First-principles data

| compound | symmetry | functional | result |
|---|---|---|---|
| Cu1 La2 O16 Rb1 W4 | P1 | HSEsol | volume of the conventional unit cell (24 atoms) 336.5 Å³ |
| Ba1 Lu1 O8 P2 | P-3m1 | HSE03+SOC | unit cell volume 190.4 Å³; number of atoms in the cell 12; volume per atom 15.87 Å³ |